r2SCAN run on (001)-oriented SrIrIn6 surface in Pmma, #51, 2 In termination above In and, on the other side, In termination above Sr finished: mean specific surface energy = 0.78 J m-2, half the trace of the mean surface stress tensor (tensile positive) = 0.8 N/m